Calculated properties

We ran r²SCAN on MnCu2SnTe3Se [Cm] and found that its mass per unit volume is 5.678 g/cm³, its mean NN distance is 2.524 Å, its a-axis lattice constant is 8.593 Å, its unit-cell edge length b is 8.593 Å, its lattice parameter c is 7.392 Å and its conventional unit-cell parameter β is 125.2 deg.